With r²SCAN+U, we obtain for CsCeCr2O8 in #12 a chromium 3d occupation number per atom of 3.9, a band center ε_3d − E_VBM of occupied Cr states of -6.14 eV, an oxygen 2p occupation number per atom of 4.7 and a band center ε_2p − E_VBM of occupied O states of -4.56 eV.

With r²SCAN+U, we obtain for TlCu4F7 in Immm an atomic volume of 13.3 Å3/atom.

Calculations on melt-quenched amorphous Si–Ti–O (28.7 at.% Si, 4.7 at.% Ti and 66.7 at.% O) with r²SCAN+rVV10 (remark: a learned potential made the glass; the cells have voids) yield a harmonic lattice specific heat CV at 100 K of 0.262 J/(g K), a harmonic lattice specific heat CV at 150 K of 0.408 J/(g K), a harmonic lattice specific heat CV at 200 K of 0.530 J/(g K), a harmonic lattice specific heat CV at 250 K of 0.633 J/(g K), a harmonic lattice specific heat CV at 300 K of 0.720 J/(g K) and a harmonic lattice specific heat CV at 400 K of 0.852 J/(g K).

Calculations on Ti3Mn3SiAs2 in #189 with DFT (r2SCAN) yield a magnetic moment on the titanium atom of -0.55 Bohr magnetons, a magnetic moment on the manganese atom of 3.17 Bohr magnetons and a magnetic moment on the silicon atom of -0.05 Bohr magnetons.

With hybrid DFT (HSE06), we obtain for Mg2CdS3 in #36 a calculated Eg^dir of 3.75 eV and a calculated energy gap including spin-orbit interaction of 3.73 eV.

Calculations on Ca6As2ON in #123 with DFT (r2SCAN) yield an average net Bader charge per Ca atom of 1.35 e, an average net Bader charge per As atom of -2.26 e, an average net Bader charge per O atom of -1.55 e and an average net Bader charge per N atom of -2.04 e.

Calculations on Ti2AlSiGe in Imm2 with hybrid DFT (HSE06) yield a frequency of the lowest Γ-point optical mode (negative values denote imaginary frequencies) of 109.7 cm^-1.

Calculations on ZnNbF6 in #149 with DFT (r2SCAN) yield an enthalpy of formation of -2.99 eV/atom.

With DFT (PBEsol), we obtain for GeSi4C in Cm a frequency of the lowest Γ-point optical mode (negative values denote imaginary frequencies) of 98.83 cm^-1.

Calculations on CsBr2F in #123 with r²SCAN+rVV10 yield a conduction-band effective mass parallel to the ab plane of 2.9 m_0 and an electron effective mass along [001] of 0.16 m_0.

With DFT (r2SCAN), we obtain for Sc2P3N7 in #113 a high-frequency relative permittivity of 5.48, an ionic contribution to the dielectric constant of 8.75, a refr. index of 2.34, a birefringence magnitude of 0.076, a sub-gap reflectivity R of 0.161 and an electronic polarisability of 17.8 Å³ per formula unit.

Calculations on B2 YMg in #221 with DFT (r2SCAN) yield a shortest Y–Mg bond length of 3.30 Å.

Calculations on a single chromium impurity atom in CaZnGe in #194 with DFT (r2SCAN) (remark: it replaces Zn) yield a heat of solution ΔH_sol at the solubility limit of 0.76 eV, a volume change of 5.6 Å³ per solute atom and an impurity magnetic moment of 3.5 Bohr magnetons.

Calculations on the Ta3Ni4 (112) surface in #139 (no spin) with DFT (r2SCAN) yield a WF of 4.16 eV.

With DFT (r2SCAN), we obtain for KInMo2O8 in #62 an n-type DOS effective mass of 11 m_0, a Nc at 300 K of 8.6e+20 cm⁻³, an energy separation between the two lowest conduction bands of 0.00 eV, a hole effective mass of 5.6 m_0, a mh* (DOS) of 9.0 m_0 and an effective density of states for holes at T = 300 K of 6.8e+20 cm⁻³.

With MACE-MPA-0 (machine-learned potential), we obtain for Sc2Rh2Zn in #71 an atomic volume of 17.8 Å3/atom.

With hybrid DFT (HSE06), we obtain for BiCuI4 in #91 a calculated energy band gap of 2.25 eV.

With LMBJ, we obtain for Na2Hg2TeSe in #12 an electron effective mass of 0.37 m_0.

With r²SCAN+rVV10, we obtain for Cs3Ag3Ta2S8 in #5 a shear modulus of elasticity of 9.4 GPa, a Young's modulus (Y) of 23.9 GPa, a Poisson coefficient of 0.27, a ρ_calc of 4.72 g/cm³, a bulk modulus −V(∂P/∂V) of 14.9 GPa and an elastic anisotropy index Aᵁ of 1.5.

Calculations on LaYSn in #139 with DFT (r2SCAN) yield an absorption cross section per unit volume of a small sphere in water from 400 to 700 nm of 18 μm²/μm³ and an absorption cross section per unit volume of a small sphere in water from 700 to 1350 nm of 5.0 μm²/μm³.

Calculations on Mg6ZnBe5Si6O24 in #1 with DFT (PBEsol) yield a fully quasi-harmonic average linear thermal expansivity at 300 K using the PBEsol functional of 2.1 ×10⁻⁶ K⁻¹ and a PBEsol share of the thermal expansion from γ > 0 modes offset by γ < 0 modes at 300 K of 43 %.

Calculations on TiFeRh6 in #123 with DFT (r2SCAN) yield an electric field gradient Vzz at Ti of -0.56 ×10²¹ V/m², a ηQ(Ti) of 0.14, a size of the Ti NMR quadrupolar coupling CQ of 3.32 MHz, a Ti NQR frequency ν_NQR (highest line) of 0.710 MHz, an electric field gradient Vzz at Fe of -0.81 ×10²¹ V/m² and a ηQ(Fe) of 0.93.

With DFT (r2SCAN), we obtain for the ZnBeSe2 (160) surface in #31 a surface energy per unit area of 0.40 J/m2.

With r²SCAN+rVV10, we obtain for YInTeSe in #160 (at 300 K) a cubic force at classical thermal amplitudes (% of harmonic) of 23, a percentage contribution of four-phonon processes to the scattering of heat-carrying phonons of 16 and a Wigner coherence term as a percentage of total κL of 8.

With DFT (r2SCAN), we obtain for Mg2GaGe in #11 a density of states at the Fermi energy of 0.19 per eV per atom.

With r²SCAN+rVV10, we obtain for NpIClF in #160 a size of the Cl NMR quadrupolar coupling CQ of 0.451 MHz, a Cl NQR frequency ν_NQR (highest line) of 0.225 MHz, an electric field gradient Vzz at F of -5.56 ×10²¹ V/m² and a ηQ(F) of 0.00.

With DFT (PBEsol), we obtain for NbIrCo2 in #38 an atomic volume of 12.7 Å3/atom.

With DFT (r2SCAN), we obtain for Rb4BiPu3O12 in #139 an effective density of states for holes at T = 300 K of 3e+20 cm⁻³, an energy separation to the next valence band of the same spin of 0.31 eV and an energy spacing ΔE between the α- and β-spin valence-band tops of 0.73 eV.

Calculations on NaCu2ScF8 in #124 with r²SCAN+U yield a ρ_calc of 4.22 g/cm³ and a formation energy with respect to competing phases of 3 meV/atom.

With DFT (r2SCAN), we obtain for Nb2RhTe4 in #12 an electric field gradient Vzz at Rh of 5.48 ×10²¹ V/m², a ηQ(Rh) of 0.56, an electric field gradient Vzz at Nb of -4.17 ×10²¹ V/m², a ηQ(Nb) of 0.03, a size of the Nb NMR quadrupolar coupling CQ of 32.3 MHz and a Nb NQR frequency ν_NQR (highest line) of 5.38 MHz.

With hybrid DFT (HSE06), we obtain for Cs2YbCl4 in I4/mmm (+1.5% biaxial strain in the (001) plane) a frequency of the lowest Γ-point optical mode (negative values denote imaginary frequencies) of 26.68 cm^-1.

With rev-vdW-DF2, we obtain for a two-dimensional crystal of NbSeTe (two layers, turned 180°, Se over a hollow) (remark: doubtful) a WF of 5.26 eV.